DFT results

Cs2CaP2O6 (R-3m) was studied in DFT (r2SCAN), where its energy above hull equals 9 meV/atom, its cohesive energy equals 5.10 eV/atom and its density equals 4.27 g/cm³.
La3SbN (P4/mbm, no. 127) was studied in r2SCAN+rVV10, where its plasma frequency equals 3.99 eV, its rms Fermi velocity equals 4.83 ×10⁵ m/s, its resistivity times mean free path equals 15.7 ×10⁻¹⁶ Ω m², its lowest plasma frequency equals 3.60 eV, its highest plasma frequency equals 4.68 eV and its resistivity times mean free path along best axis equals 11.6 ×10⁻¹⁶ Ω m².